First-principles data

An In substitutional (In_C) in diamond (C) (under the most favorable growth conditions for the defect) was studied in r2SCAN with HSE06 band edges, where its defect formation energy E^f for a mid-gap Fermi level equals 14.48 eV. Within r2SCAN with HSE06 band edges, a vacant P site (Va_P) in CoPSe in No. 61 (under the most favorable growth conditions for the defect) is found to have a defect formation energy E^f for a mid-gap Fermi level of 2.13 eV. A N-for-Se substitution (N_Se) in As2SeS2 in No. 14 (under the most favorable growth conditions for the defect) was studied in r2SCAN+rVV10 with HSE06 band edges, where its defect formation energy E^f for a mid-gap Fermi level equals 2.95 eV. Si vacancy in Na3SiSe4 in P21/c (site 4e at 0.11 0.22 0.03, in the growth that favours it most) was studied in r2SCAN+rVV10 with HSE06 band edges (remark: further charges may be stable), where its defect formation energy E^f for a mid-gap Fermi level equals 0.87 eV. A Cs interstitial (Cs_i) in Mg3Cs4H10 in No. 64 (chemical potential limit: equilibrium with host decomposition phases) was studied in r2SCAN with HSE06 band edges (remark: further charges may be stable), where its defect formation energy E^f for a mid-gap Fermi level equals 1.15 eV. A N-for-Se substitution (N_Se) in ordered Sb2Se1.5S1.5 in No. 26 (Wyck. 2a, frac. coords. 0 0.05 0.69, most defect-favoring growth limit) was studied in r2SCAN+rVV10 with HSE06 band edges (remark: further charges may be stable), where its defect formation energy E^f for a mid-gap Fermi level equals 2.28 eV. A vacant Hf site (Va_Hf) in HfNa2Si2O7 in No. 2 (under the most favorable growth conditions for the defect) was studied in r2SCAN with HSE06 band edges, where its defect formation energy E^f for a mid-gap Fermi level equals 3.47 eV. An interstitial H atom (H_i) in ordered CuAlTe0.5Se1.5 in No. 5 (under the most favorable growth conditions for the defect) was studied in r2SCAN with HSE06 band edges, where its defect formation energy E^f for a mid-gap Fermi level equals 1.64 eV. A La-for-Ca substitution (La_Ca) in Ca5B3O9F in No. 8 (4b site (0.23, 0.18, 0.64), under growth conditions most favorable to the defect) was studied in r2SCAN with HSE06 band edges (remark: further charges may be stable), where its defect formation energy E^f for a mid-gap Fermi level equals -0.60 eV. Within r2SCAN+rVV10 with HSE06 band edges, a N-for-S substitution (N_S) in Sb2AsS2 in No. 12 (4i, frac. coords. 0.4 0 0.07, growth conditions minimizing the defect's E_form) is found to have a defect formation energy E^f for a mid-gap Fermi level of 1.94 eV. C on As's site in ZnAs2 in P43212 (site 8b at 0.0 0.98 0.87, in the growth that favours it most) was studied in r2SCAN with HSE06 band edges, where its defect formation energy E^f for a mid-gap Fermi level equals 2.49 eV. O vacancy in Ba2MgSi2O7 in P-421m (site 4e at 0.36 0.86 0.75, in the growth that favours it most) was studied in r2SCAN with HSE06 band edges (remark: further charges may be stable), where its defect formation energy E^f for a mid-gap Fermi level equals 1.04 eV.